r2SCAN+rVV10 run on C14H16N2O8Zn [P-1] finished: hole density of states mass = 3.8 m_e, effective density of valence states at 300 K = 1.9e+20 per cm³, distance to the next valence band = 0.35 eV
r2SCAN+U+rVV10 run on LiCrBr4 [P2/m] finished: hole density of states mass = 3.8 m_e, effective density of valence states at 300 K = 1.9e+20 per cm³, distance to the next valence band of its spin = 0.08 eV
r2SCAN+rVV10 run on SrSb2F10 [Cc] finished: hole density of states mass = 15 m_e, effective density of valence states at 300 K = 1.4e+21 per cm³, distance to the next valence band = 0.00 eV
r2SCAN+rVV10 run on CrUSe4 [P2/m] finished: hole density of states mass = 1.6 m_e, effective density of valence states at 300 K = 5e+19 per cm³, distance to the next valence band of its spin = 0.15 eV
r2SCAN+rVV10 run on Zn(H2PO4)2·2H2O [P21/c] finished: hole density of states mass = 9.6 m_e, effective density of valence states at 300 K = 7.4e+20 per cm³, distance to the next valence band = 0.00 eV
r2SCAN+rVV10 run on YPSe4 [P-1] finished: hole density of states mass = 2.9 m_e, effective density of valence states at 300 K = 1.2e+20 per cm³, distance to the next valence band = 0.08 eV
r2SCAN+rVV10 run on SrCd5Cl12 [C2/m] finished: hole density of states mass = 17 m_e, effective density of valence states at 300 K = 1.7e+21 per cm³, distance to the next valence band = 0.00 eV
r2SCAN+rVV10 run on AgBSe2 [P-1] finished: hole density of states mass = 1.2 m_e, effective density of valence states at 300 K = 3.2e+19 per cm³, distance to the next valence band = 0.46 eV